| compound | space group | system | functional | remark | result |
|---|---|---|---|---|---|
| Nb₃Au(111) (Pm3̄n) deposited on Bi₂Ir₂O₇(111) (Fd3̄m) | - | - | r2SCAN+rVV10 | - | W_sep 3.99 J m-2; shortest film–substrate distance 1.91 Å; work function of Nb₃Au minus that of Bi₂Ir₂O₇ -1.82 eV |
| beryllium hypophosphite | P4₁2₁2, tetragonal | - | r2SCAN+rVV10 and r2SCAN | - | dominant Raman mode frequency 2449 cm⁻¹; percentage of the total Raman spectral area in the strongest line 27; Raman efficiency dS/dΩ of the most intense line 110 ×10⁻⁹ per cm per sr; Raman efficiency summed over all modes 430 ×10⁻⁹ per cm per sr; mean ε∞ 2.46 |
| amorphous hafnium lanthanum oxide (La/(Hf+La) = 0.36) | - | - | r2SCAN meta-GGA | a learned potential made the glass | ε(0) 22.566 |
| Zn2SnTa2O8 | C2/c | - | r2SCAN meta-GGA | - | Vzz at the Ta nucleus -9.50 ×10²¹ V/m²; (Vxx − Vyy)/Vzz at the Ta site 0.88; magnitude of the Ta quadrupole coupling constant 728 MHz; highest NQR transition frequency for Ta 143 MHz |
| Ga₇La₃Pd₄ | C2/m, monoclinic | - | r2SCAN meta-GGA | - | plasma frequency 2.93 eV; RMS Fermi velocity 3.81 ×10⁵ m/s; ρ0λ product 23.8 ×10⁻¹⁶ Ω m²; min. plasma freq. 2.29 eV; max. plasma freq. 3.51 eV; resistivity scaling figure of merit ρλ for the best axis 17.2 ×10⁻¹⁶ Ω m² |
| Pd₅Sb₂Te₂ | C2/m, monoclinic | - | r2SCAN meta-GGA | - | imaginary part of the interband dielectric function at 0.5 eV 85; imaginary part of the interband dielectric function at 0.75 eV 72; imaginary part of the interband dielectric function at 1 eV 49; imaginary part of the interband dielectric function at 1.25 eV 35; imaginary part of the interband dielectric function at 1.5 eV 28; imaginary part of the interband dielectric function at 2 eV 16 |
| (110) potassium lanthanum tungstate surface | C2/m, monoclinic | - | r2SCAN+rVV10 | - | surface semi-local DFT ionization potential (IP) 6.46 eV; surface electron affinity Eea calculated with a semilocal XC functional 2.31 eV |
| ordered Sr₀.₅Ca₀.₅Ag₂ | Imm2, orthorhombic | - | r2SCAN meta-GGA | - | maximum ρλ over the transport axes 21.8 ×10⁻¹⁶ Ω m² |
| AuO₂Y | P6₃/mmc, hexagonal | - | HSE06 hybrid DFT | - | calculated minimum direct energy gap 3.65 eV; calculated band gap in the presence of spin-orbit coupling 3.36 eV; calculated spin-orbit-corrected direct band-gap energy 3.36 eV |
| AgAs₂Ga₃Se₂ | P4̄m2, tetragonal | Si dopant on a Ga site, 1d site at (0, 0, 0.5), at the chemical potential limit giving the lowest defect formation energy | r2SCAN with HSE06 band edges | - | defect formation energy with EF halfway between the VBM and CBM 0.33 eV |
| Zn2TeS | P-4m2 | - | r2SCAN meta-GGA | signs depend on the cell's orientation | ionic contribution to the Pockels coefficient r51 -0.24 pm/V; ionic contribution to the Pockels coefficient r13 -0.16 pm/V |
| Br₅CdMnRb | C2/c, monoclinic | - | r2SCAN+U+rVV10 | - | Vzz at the Mn nucleus -1.50 ×10²¹ V/m²; (Vxx − Vyy)/Vzz at the Mn site 0.80; magnitude of the Mn quadrupole coupling constant 11.9 MHz; highest NQR transition frequency for Mn 3.26 MHz |
| C₁₈H₁₂N₂NiO₄ | C2/m, monoclinic | - | r2SCAN+rVV10 | - | magnetic moment 0.00 μB per atom |
| Al₄CuGa₂La | P4/mmm, tetragonal | - | r2SCAN meta-GGA | - | magnitude of the Cu quadrupole coupling constant 6.66 MHz; highest NQR transition frequency for Cu 3.33 MHz; Vzz at the Ga nucleus 0.65 ×10²¹ V/m²; (Vxx − Vyy)/Vzz at the Ga site 0.00; magnitude of the Ga quadrupole coupling constant 2.68 MHz; highest NQR transition frequency for Ga 1.34 MHz |
| As₂Ba₂Cd | Cmc2₁, orthorhombic | holes | HSE06 + SOC | - | maximum S²σ/τ at room temperature for abs(S) ≥ 100 μV/K 3.8 ×10¹⁰ W/(m K² s) |
| monolayer GaS on Cr(110) | - | - | r2SCAN+rVV10 with HSE06 band edges | this method failed a lab check: a barrier's change between two contacts, against spectra | ΦBn 0.876 eV; ΦBp 2.398 eV |
| N₃WY | Pmc2₁, orthorhombic | - | r2SCAN meta-GGA | - | shear modulus of elasticity 80.3 GPa; Young modulus 207 GPa; ν 0.29; mass density 8.07 g/cc; bulk modulus (K) 150 GPa; universal anisotropic index 0.57 |
| (001) MoSbTi surface | I4/mmm, tetragonal | - | r2SCAN meta-GGA | - | r2SCAN molecular adsorption energy of H₂O -0.82 eV |
| Br₆CeMgNa | P3̄1c, trigonal | - | r2SCAN+U shifted to the HSE06 gap | - | n∞ 1.69; high-frequency dielectric constant 2.85; index of refraction n for 589 nm light 1.71; optical anisotropy Δn in the long-wavelength limit 0.028; optical anisotropy Δn (589 nm) 0.030; Abbe number Vd 49 |
| GaInMgSc | Pmmm, orthorhombic | - | r2SCAN meta-GGA | - | stiffness coefficient c44 59.2 GPa; stiffness coefficient c55 56.1 GPa; stiffness coefficient c66 52.2 GPa |
| Nb6VPd | I4/mmm | - | r2SCAN meta-GGA | - | average Bader volume per Nb atom 17.2 Å^3; average Bader volume per V atom 13.9 Å^3; average Bader volume per Pd atom 20.4 Å^3 |
| PaSc3Ru3 | R3m | - | r2SCAN meta-GGA | - | imaginary part of the interband dielectric function at 0.5 eV 51; imaginary part of the interband dielectric function at 0.75 eV 42; imaginary part of the interband dielectric function at 1 eV 34; imaginary part of the interband dielectric function at 1.25 eV 32; imaginary part of the interband dielectric function at 1.5 eV 29; imaginary part of the interband dielectric function at 2 eV 26 |
| B₄Ta₃ | Immm, orthorhombic | - | r2SCAN meta-GGA | - | imaginary part of the interband dielectric function at 3 eV 15; imaginary part of the interband dielectric function at 5 eV 11 |
| double perovskite MnNiO₆Sm₂ | - | - | r2SCAN+U and HSE06 | - | highest LO frequency of the IR-active modes 689 cm⁻¹ |
| Bi₄Cd₂SrYb | I4mm, tetragonal | - | r2SCAN+rVV10 | - | L* (CIELAB colour) 75; a* (CIELAB colour) 0.00; CIELAB b* -7; chroma (C*ab) 7 |
| amorphous silicon oxynitride (N/(N+O) = 0.16) | - | - | r2SCAN+rVV10 | a learned potential made the glass; the cells have voids | ρ 2.40 g/cc |
| AgCdKS₂ | P2/c, monoclinic | - | r2SCAN+rVV10 | - | density of states effective mass for electrons 0.61 mₑ; Nc at room temperature 1.2e+19 cm^-3; E_CB2 − E_CB1 0.38 eV; mh 1.1 mₑ; hole DOS mass mdh 1.2 mₑ; effective density of states in the valence band at room temperature 3.2e+19 cm^-3 |
| ScCu8Ga3 | P3m1 | - | r2SCAN meta-GGA | - | imaginary part of the interband dielectric function at 0.5 eV 118; imaginary part of the interband dielectric function at 0.75 eV 97; imaginary part of the interband dielectric function at 1 eV 83; imaginary part of the interband dielectric function at 1.25 eV 62; imaginary part of the interband dielectric function at 1.5 eV 43; imaginary part of the interband dielectric function at 2 eV 23 |
| BaCuF₈Pd₂ | P1̄, triclinic | - | r2SCAN meta-GGA | - | magnetic moment 0.00 μB per atom |
| Au₂K₂S₄Sn | P1̄, triclinic | Mn dopant on a Sn site, under the most favorable growth conditions for the defect | r2SCAN+rVV10 with HSE06 band edges | - | formation energy at the VBM for charge state -1 1.99 eV; formation energy at the VBM for charge state -2 4.03 eV; formation energy at the VBM for charge state -3 7.38 eV |
| BaS₄Tb₂ | Pnma, orthorhombic | - | r2SCAN+rVV10 | - | barium phonon band centre 93 cm⁻¹; terbium phonon band centre 108 cm⁻¹; sulfur phonon band centre 224 cm⁻¹ |
| AlAsCdTe | R3m, rhombohedral | - | PET-OMAD-S (machine-learned potential) | - | volume per atom 27.9 Å³ per atom |